When TlF (space group P4/nmm) (carriers: holes) is calculated with HSE06 with spin-orbit coupling where it matters, averaged at 300 K, the ⟨m$_{h}$*⟩ (HSE06) is 1.75 m₀.